First-principles data

Compound & Space group & Method & Result & measured \\
\hline
Ag3In2(AsO4)3 & C2/c & r2SCAN & modulus of elasticity in shear 32.7 GPa; Young's modulus of elasticity 87.4 GPa; Poisson's ratio 0.34; D_calc 6.02 g cm⁻³; K 86.5 GPa; elastic anisotropy index Aᵁ 0.51 & - \\
Ba₃Sc₂WO₉ & P3̄m1, no. 164 & r2SCAN & modulus of elasticity in shear 89.9 GPa; Young's modulus of elasticity 223 GPa; Poisson's ratio 0.24; D_calc 6.56 g cm⁻³; K 143 GPa; elastic anisotropy index Aᵁ 0.01 & - \\
ZnB₃O₄(OH)₃ & P2₁/c, no. 14 & r2SCAN & modulus of elasticity in shear 34.5 GPa; Young's modulus of elasticity 87.8 GPa; Poisson's ratio 0.27; D_calc 2.88 g cm⁻³; K 58.8 GPa; elastic anisotropy index Aᵁ 0.58 & - \\
C₂₃H₃₂N₄ & P1, no. 1 & r2SCAN+rVV10 & modulus of elasticity in shear 5.3 GPa; Young's modulus of elasticity 13.6 GPa; Poisson's ratio 0.29; D_calc 1.23 g cm⁻³; K 9.5 GPa; elastic anisotropy index Aᵁ 2.6 & - \\
NaCd₃ & Fm3̄m, no. 225 & r2SCAN+rVV10 & modulus of elasticity in shear 15 GPa; Young's modulus of elasticity 39 GPa & - \\
In₇RhGeO₈ & F4̄3m, no. 216 & r2SCAN & modulus of elasticity in shear 51.7 GPa; Young's modulus of elasticity 137 GPa; Poisson's ratio 0.32; D_calc 7.05 g cm⁻³; K 129 GPa; elastic anisotropy index Aᵁ 0.64 & - \\
Hf₂C & P3̄m1, no. 164 & r2SCAN & modulus of elasticity in shear 65.3 GPa; Young's modulus of elasticity 171 GPa; Poisson's ratio 0.31; D_calc 12.4 g cm⁻³; K 147 GPa; elastic anisotropy index Aᵁ 6.8 & - \\
Ca₈PtN₄ & F4̄3m, no. 216 & r2SCAN & modulus of elasticity in shear 11.4 GPa; Young's modulus of elasticity 31.9 GPa; Poisson's ratio 0.40; D_calc 3.24 g cm⁻³; K 52.9 GPa; elastic anisotropy index Aᵁ 1.4 & - \\
Zr₂AgAl₃ & R3̄m, no. 166 & r2SCAN & modulus of elasticity in shear 78.0 GPa; Young's modulus of elasticity 193 GPa; Poisson's ratio 0.24; D_calc 5.74 g cm⁻³; K 121 GPa; elastic anisotropy index Aᵁ 0.06 & - \\
Sc₄AuAl₃ & P4/mmm, no. 123 & r2SCAN & modulus of elasticity in shear 39.4 GPa; Young's modulus of elasticity 103 GPa; Poisson's ratio 0.30; D_calc 4.92 g cm⁻³; K 88.0 GPa; elastic anisotropy index Aᵁ 4.8 & - \\
hcp praseodymium & - & r2SCAN & modulus of elasticity in shear 13.0 GPa; Young's modulus of elasticity 32.7 GPa; Poisson's ratio 0.26; D_calc 6.25 g cm⁻³; K 22.0 GPa; elastic anisotropy index Aᵁ 0.14 & Pr (dhcp, P63/mmc): bulk modulus = 28.8 GPa (300 K); Pr (hexagonal, P63/mmc): Young's modulus = 37.3 GPa; Pr (α, P63/mmc): shear modulus = 13.5 GPa, Poisson's ratio = 0.305; Pr (α, hexagonal, P63/mmc): density = 6.773 g/cm³ (293 K) \\
RbMnP₂O₇ & P2₁/c, no. 14 & r2SCAN+U & modulus of elasticity in shear 36.4 GPa; Young's modulus of elasticity 90.1 GPa; Poisson's ratio 0.24; D_calc 3.46 g cm⁻³; K 56.4 GPa; elastic anisotropy index Aᵁ 0.44 & - \\
CeRuAsO & P4/nmm & r2SCAN & modulus of elasticity in shear 55.4 GPa; Young's modulus of elasticity 139 GPa; Poisson's ratio 0.26; D_calc 8.02 g cm⁻³; K 85.3 GPa; elastic anisotropy index Aᵁ 1.1 & - \\
Ti₅BSb₃ & P6₃/mcm, no. 193 & r2SCAN & modulus of elasticity in shear 84.4 GPa; Young's modulus of elasticity 207 GPa; Poisson's ratio 0.23; D_calc 6.76 g cm⁻³; K 126 GPa; elastic anisotropy index Aᵁ 0.00 & - \\
Li₃BS₃ (lithium orthothioborate) & Pnma, no. 62 & r2SCAN & modulus of elasticity in shear 13.3 GPa; Young's modulus of elasticity 34.4 GPa; Poisson's ratio 0.30; D_calc 1.68 g cm⁻³; K 28.0 GPa; elastic anisotropy index Aᵁ 0.41 & - \\
OsO₄ (osmium tetroxide) & I4̄2m, no. 121 & r2SCAN+rVV10 & modulus of elasticity in shear 11.1 GPa; Young's modulus of elasticity 27.1 GPa; Poisson's ratio 0.22; D_calc 5.61 g cm⁻³; K 15.7 GPa; elastic anisotropy index Aᵁ 0.54 & OsO4 (monoclinic, C2/c): density = 5.1 g/cm³ (calculated from X-ray cell, X-ray diffraction) \\
K₂LiBO₃ & C2, no. 5 & r2SCAN & modulus of elasticity in shear 20 GPa; Young's modulus of elasticity 53 GPa & - \\
TlNO₂ (thallium nitrite) & P3₁21, no. 152 & r2SCAN & modulus of elasticity in shear 10.0 GPa; Young's modulus of elasticity 26.7 GPa; Poisson's ratio 0.33; D_calc 6.34 g cm⁻³; K 26.5 GPa; elastic anisotropy index Aᵁ 0.07 & TlNO2 (CsCl type, Pm-3m): density = 5.7 g/cm³ (single crystal, displacement in xylene) \\
Bi₂In₃O₈ & C2/m, no. 12 & r2SCAN & modulus of elasticity in shear 32.8 GPa; Young's modulus of elasticity 90.4 GPa; Poisson's ratio 0.38; D_calc 7.81 g cm⁻³; K 120 GPa; elastic anisotropy index Aᵁ 0.88 & - \\
Ag₂CdZn₃Ga₂S₈ & P1, no. 1 & r2SCAN & modulus of elasticity in shear 25.4 GPa; Young's modulus of elasticity 68.0 GPa; Poisson's ratio 0.34; D_calc 4.50 g cm⁻³; K 70.3 GPa; elastic anisotropy index Aᵁ 0.22 & - \\
Pd₂HfSi & Cmcm, no. 63 & r2SCAN & modulus of elasticity in shear 73.2 GPa; Young's modulus of elasticity 194 GPa; Poisson's ratio 0.33; D_calc 11 g cm⁻³; K 187 GPa; elastic anisotropy index Aᵁ 0.50 & - \\
Ac₄PoTe₅ & Pmc2₁, no. 26 & r2SCAN+rVV10 & modulus of elasticity in shear 24 GPa; Young's modulus of elasticity 60 GPa & - \\
Mg₁₀In₂O₁₃ & P1̄, no. 2 & r2SCAN & modulus of elasticity in shear 108 GPa; Young's modulus of elasticity 262 GPa & - \\
HgVF6 & R-3 & r2SCAN & modulus of elasticity in shear 10.7 GPa; Young's modulus of elasticity 27.7 GPa; Poisson's ratio 0.30; D_calc 5.43 g cm⁻³; K 21.8 GPa; elastic anisotropy index Aᵁ 5.8 & - \\
TmBi (thulium bismuthide) & Fm3̄m, no. 225 & r2SCAN+rVV10 & modulus of elasticity in shear 40.7 GPa; Young's modulus of elasticity 101 GPa; Poisson's ratio 0.24; D_calc 10.6 g cm⁻³; K 63.7 GPa; elastic anisotropy index Aᵁ 1.0 & - \\
BaAg₂SiSeS₃ & P1, no. 1 & r2SCAN & modulus of elasticity in shear 17.9 GPa; Young's modulus of elasticity 47.1 GPa; Poisson's ratio 0.31; D_calc 4.81 g cm⁻³; K 38.6 GPa; elastic anisotropy index Aᵁ 0.76 & - \\
C7H6BrN3O & P-1 & r2SCAN+rVV10 & modulus of elasticity in shear 6.7 GPa; Young's modulus of elasticity 17.7 GPa; Poisson's ratio 0.32; D_calc 2.02 g cm⁻³; K 14.3 GPa; elastic anisotropy index Aᵁ 5.9 & - \\
SrCaHf2O6 & P21/m & r2SCAN+rVV10 & modulus of elasticity in shear 98 GPa; Young's modulus of elasticity 248 GPa & - \\
Pd₉CuAu₂ & P4/mmm, no. 123 & r2SCAN & modulus of elasticity in shear 48.9 GPa; Young's modulus of elasticity 134 GPa; Poisson's ratio 0.37; D_calc 13 g cm⁻³; K 175 GPa; elastic anisotropy index Aᵁ 1.3 & - \\
InVSbF6 & P3 & r2SCAN+U+rVV10 & modulus of elasticity in shear 10.8 GPa; Young's modulus of elasticity 27.9 GPa; Poisson's ratio 0.29; D_calc 4.59 g cm⁻³; K 10.9 GPa; elastic anisotropy index Aᵁ 5.5 & - \\
Tl2RuCl6 & I4/mmm & r2SCAN+rVV10 & modulus of elasticity in shear 11.3 GPa; Young's modulus of elasticity 29.4 GPa; Poisson's ratio 0.30; D_calc 5.31 g cm⁻³; K 24.9 GPa; elastic anisotropy index Aᵁ 0.71 & - \\
Mg₄RhIrSi₂ & P6̄m2, no. 187 & r2SCAN & modulus of elasticity in shear 71.4 GPa; Young's modulus of elasticity 176 GPa; Poisson's ratio 0.23; D_calc 5.60 g cm⁻³; K 100 GPa; elastic anisotropy index Aᵁ 0.32 & - \\